Computed values

r²SCAN predicts that KCa4(BO3)3 (Ama2) has an electronic permittivity of 2.99, an ionic permittivity of 11.6, a refractive index of 1.73, a birefringence of 0.038, a reflectance below the gap of 0.072 and an electronic polarisability of 18.9 Å³ per formula unit.
HSE06 gives Mg14CdZnO16 (Pmmm) an electronic permittivity of 3.18, a refractive index of 1.78, a birefringence of 0.014, a reflectance below the gap of 0.079 and an electronic polarisability of 31.0 Å³ per formula unit.
r²SCAN+U and HSE06 predicts that Ca5Co2Sc2O12 (C2) has an electronic permittivity of 4.31, an ionic permittivity of 9.31, a refractive index of 2.08, a birefringence of 0.275, a reflectance below the gap of 0.122 and an electronic polarisability of 32.0 Å³ per formula unit.
HSE06 gives KCu2ScB2S6 (P-3) an electronic permittivity of 4.59, a lowest optical vibration at Γ of 53 cm⁻¹ and a highest vibration at Γ, with the longitudinal shift of 886 cm⁻¹.
HSE06 gives AgPdF4 (P2_1/c) an electronic permittivity of 4.43, a refractive index of 2.10, a birefringence of 0.277, a reflectance below the gap of 0.127 and an electronic polarisability of 10.3 Å³ per formula unit.
HSE06 predicts that Sn6SiO8 (P6_3mc) has an electronic permittivity of 4.92, a refractive index of 2.22, a birefringence of 0.030, a reflectance below the gap of 0.143 and an electronic polarisability of 37.2 Å³ per formula unit.
r²SCAN+U and HSE06 predicts that brownmillerite Ca2Cr2O5 has an electronic permittivity of 4.23, an ionic permittivity of 9.42, a refractive index of 2.06, a birefringence of 0.220, a reflectance below the gap of 0.120 and an electronic polarisability of 13.6 Å³ per formula unit.
r²SCAN and r²SCAN+rVV10 gives orthorhombic antiperovskite Ba3GeO an electronic permittivity of 14.1, an ionic permittivity of 20.0, a refractive index of 3.75, a birefringence of 0.034, a reflectance below the gap of 0.336 and an electronic polarisability of 29.6 Å³ per formula unit.